When V3FeRh2 (space group Cmmm) is calculated with r²SCAN, the mean Bader basin volume (V) is 10.2 Å³, the mean Bader basin volume (Fe) is 14.1 Å³ and the mean Bader basin volume (Rh) is 17.8 Å³.